Calculated properties

[r2SCAN+rVV10] In3Te (#123): volume-specific absorption cross-section σ_abs/V of a small sphere in H₂O (400–700 nm) = 9.5 μm²/μm³, volume-specific absorption cross-section σ_abs/V of a small sphere in H₂O (700–1350 nm) = 2.7 μm²/μm³
[r2SCAN meta-GGA] Rh7Al3 (C2/m): ε_2 at 3 eV excluding the intraband (Drude) term = 14, ε_2 at 5 eV excluding the intraband (Drude) term = 5.2
[r2SCAN meta-GGA] orthorhombic NiGe (Pnma): mean density of states in a window of roughly ±0.4 eV centred on E_F = 0.309 states/eV per atom
[r2SCAN meta-GGA] perovskite-type cadmium metagermanate, evaluated at temperature T = 600 K: frequency below which phonons contribute 50% of κ_L in 100 nm grains = 77 cm-1, frequency below which phonons contribute 90% of κ_L in 100 nm grains = 357 cm-1
[r2SCAN+rVV10] Cs4HgCl6 (#128): E_f = -1.95 eV per atom
[r2SCAN meta-GGA] Ca4ZnIn3 (#123): CIE L* = 80, a* value = 4, CIELAB b* = -1, C*_ab = 4
[r2SCAN's bands fitted to HSE06's (with spin-orbit coupling)] In3AlP4 (#215): energy gap E_g of the band structure used, at the HSE06+SOC level = 2.04 eV
[GGA-PBEsol] LiBrF6 (#166) (remark: doubtful): c = 14.88 Å, average Li-site bond length (12 nearest neighbors) = 2.986 Å
[r2SCAN meta-GGA] Y5Mg4Al4 (I4/m): Y 4d PDOS at E_F (states/eV/Y atom) = 0.96, Al 3p PDOS at E_F (states/eV/Al atom) = 0.44
[GGA-PBEsol] Li2YSbSe4 (#10): incompressibility = 44 GPa
[r2SCAN with HSE06 band edges] InGaN2 (I-42d), C on N's site, in equilibrium with the phases into which the crystal would decompose: midgap formation energy = 3.22 eV
[MACE-MPA-0 (machine-learned potential)] AlPOTe3 (#1): E_f = -0.65 eV per atom
[r2SCAN meta-GGA] Zr8Cu3Ag (P4/mmm): hyperbolic window width = 0.00 eV, mean interband ε″ (800–2500 nm) = 41
[RPA] polydymite (trinickel tetrasulfide), r2SCAN-optimized structure: cohesive energy per atom = 3.78 eV per atom
[r2SCAN meta-GGA] AcTiO3 (#221): cell volume per atom = 12.8 Å³ per atom
[r2SCAN meta-GGA] BeZnSn2As4 (#82): E_f = -0.25 eV per atom
[r2SCAN meta-GGA] La3AgSnS7 (#173), evaluated at temperature T = 300 K: cubic anharmonic force as a percentage of the harmonic force at classical thermal displacements = 18, percentage contribution of four-phonon processes to the scattering of heat-carrying phonons = 9, coherence contribution to lattice thermal conductivity in percent = 11
[HSE06 hybrid DFT] Sn2TaZrO6 (#160) (remark: doubtful: it includes the strain energy of another functional's geometry): E_f = -2.17 eV per atom
[r2SCAN meta-GGA] BaB4Se7 (#31): theoretical direct gap E_g^dir = 2.59 eV
[r2SCAN with HSE06 band edges] α-aluminum fluoride (#167), V_Al defect: 300 K emission peak width (FWHM) for capture of a CBM electron by the -2 charge state = 0.96 eV
[PBEsol+U] potassium trifluoroargentate(II) (#62): static relative permittivity = 8.1
[r2SCAN meta-GGA] BaAgAuGa2 (#44): N(E_F) including spin-orbit coupling = 0.35 per eV per atom
[r2SCAN meta-GGA] BaCaCdSb2 (#36), neutral V_Ba defect, periodic cell with 30 atoms: average displacement of first-nearest-neighbor atoms away from the defect site = 0.021 Å, maximum host-atom displacement = 0.255 Å
[r2SCAN+U] La7Ti4OsO21 (#165): E_f = -3.44 eV per atom